Simulation summary

Task: estimate the r²SCAN+U result for Ca2CuF6 (calcium copper fluoride) [Cmce, orthorhombic].
Answer: other spins edge below the valence band top 0.19 eV and other spins edge above the conduction band bottom 2.70 eV

Task: estimate the r²SCAN+U result for Ni2PdF6 (nickel palladium fluoride) [P-31m, trigonal].
Answer: other spins edge below the valence band top 0.15 eV and other spins edge above the conduction band bottom 2.06 eV

Task: estimate the r²SCAN+U result for Na2Ce2TiSiO6(CO3)2 [P-1, triclinic].
Answer: other spins edge below the valence band top 2.43 eV and other spins edge above the conduction band bottom 0.02 eV

Q: What does r²SCAN+rVV10 give for C8H4Cl12CuN6 [P-1, triclinic]?
A: The other spins edge below the valence band top is 0.67 eV and the other spins edge above the conduction band bottom is 0.67 eV.

Q: What does r²SCAN+U give for Mg3Mn5O4(BO3)4 [P1, triclinic]?
A: The other spins edge below the valence band top is 0.73 eV and the other spins edge above the conduction band bottom is 0.11 eV.